hybrid DFT (HSE06) predicts that NaPO3 in C2 has a total spin moment of 0.00 μB per formula unit.

DFT (r2SCAN) predicts that HfSbN in R-3m has a total spin moment of 0.00 μB per formula unit.

vdW-DF2 predicts that Co2Ag3Cu3 in C2/m (remark: another spin order may be lower) has a total spin moment of 3.06 μB per formula unit.

DFT (r2SCAN) gives MnIn12 in Im-3 (remark: other calculations of this phase find no net moment) a total spin moment of 3.85 μB per formula unit.

hybrid DFT (HSE06) gives MoCoPt2 in Cmcm (remark: other calculations of this phase find no net moment) a total spin moment of 3.29 μB per formula unit.

hybrid DFT (HSE06) gives Ca2Hf5O12 in P1 a total spin moment of 0.00 μB per formula unit.

r2SCAN+rVV10 gives Cs2Np2PuTe6 in C2/m a total spin moment of 12.00 μB per formula unit.

r2SCAN+rVV10 gives Sc2CS in P6_3/mmc a total spin moment of 0.00 μB per formula unit.

DFT (r2SCAN) gives V12Zn3Ge in Pmmm a total spin moment of 0.00 μB per formula unit.

DFT (PBEsol) gives Nb6SnBi in Pm-3 a total spin moment of 0.00 μB per formula unit.

DFT (PBE) predicts that Tb3O4I in Cmcm (remark: 4f moments left out) has a total spin moment of 0.00 μB per formula unit.

DFT (PBE) gives Ca2YbGa2H2 in I4/mmm a total spin moment of 0.00 μB per formula unit.